Simulation summary

SrTiO3 in R-3 by PET-OMAD-S+D3(BJ) (machine-learned potential) → unit cell volume (hexagonal axes) 379.3 Å³, number of formula units Z 6
MnFeCo6 in P4/mmm by PBE → unit cell volume (8 atoms) 88.88 Å³
LuSc3N4 in P4/mmm by r²SCAN-L → unit cell volume (Z = 1) 95.26 Å³
ZnCu2GeTe4 in I-42m by r2SCAN → unit cell volume (16 atoms) 435.2 Å³
In2Ag4Au3 in C2/m by PBEsol → unit cell volume 318.2 Å³, number of formula units Z 2
CoTa8Ti7C16 in P-1 by r2SCAN → unit cell volume 337.9 Å³, number of formula units Z 1
Mg2AgAl in Cmcm by r2SCAN → unit cell volume 301.0 Å³, number of formula units Z 4
HgTiMg2 in P4/mmm by MS2 → unit cell volume 75.98 Å³, number of formula units Z 1